## Rb4La3AcTe8 in R-3m
r2SCAN+rVV10 results
distance between the nearest lanthanum and tellurium atoms: 3.25 Å
distance between the nearest actinium and tellurium atoms: 3.32 Å
distance between the nearest rubidium and tellurium atoms: 3.62 Å

## SrNiAs2 in Cmcm
r2SCAN results
distance between the nearest nickel and arsenic atoms: 2.37 Å
distance between the nearest strontium and arsenic atoms: 3.23 Å

## Sc6GaS4 in Cmcm
r2SCAN results
distance between the nearest scandium and sulfur atoms: 2.51 Å
distance between the nearest scandium and gallium atoms: 2.77 Å

## LuPtIn in P-62m
r2SCAN results
distance between the nearest platinum and indium atoms: 2.74 Å
distance between the nearest lutetium and platinum atoms: 2.97 Å

## ordered Ba0.5Sr0.5Si2O2N2 in P1
r2SCAN results
distance between the nearest silicon and oxygen atoms: 1.61 Å
distance between the nearest silicon and nitrogen atoms: 1.73 Å
distance between the nearest strontium and oxygen atoms: 2.51 Å
distance between the nearest barium and oxygen atoms: 2.59 Å

## SmPtSn in Pnma
r2SCAN results
distance between the nearest platinum and tin atoms: 2.70 Å
distance between the nearest samarium and platinum atoms: 3.07 Å

## CsCaYCl6 in P312
r2SCAN+rVV10 results
distance between the nearest yttrium and chlorine atoms: 2.64 Å
distance between the nearest calcium and chlorine atoms: 2.73 Å
distance between the nearest cesium and chlorine atoms: 3.44 Å

## Cs2CuBr2Cl2 in Cmce
r2SCAN+rVV10 results
distance between the nearest copper and chlorine atoms: 2.26 Å
distance between the nearest copper and bromine atoms: 2.51 Å
distance between the nearest cesium and chlorine atoms: 3.49 Å

## LiAgTcBr6 in P-31c
r2SCAN+rVV10 results
distance between the nearest technetium and bromine atoms: 2.52 Å
distance between the nearest lithium and bromine atoms: 2.66 Å
distance between the nearest silver and bromine atoms: 2.83 Å

## Sc6Pt5Al in P2/m
r2SCAN results
distance between the nearest scandium and platinum atoms: 2.67 Å
distance between the nearest scandium and aluminum atoms: 2.89 Å

## Y3Ag2Zn9 in Immm
r2SCAN results
Zn–Zn nearest-neighbor distance: 2.45 Å
distance between the nearest silver and zinc atoms: 2.63 Å
distance between the nearest yttrium and zinc atoms: 3.04 Å

## ScPd4Au in Cmmm
r2SCAN results
distance between the nearest palladium and gold atoms: 2.78 Å
Pd–Pd nearest-neighbor distance: 2.78 Å
distance between the nearest scandium and palladium atoms: 2.78 Å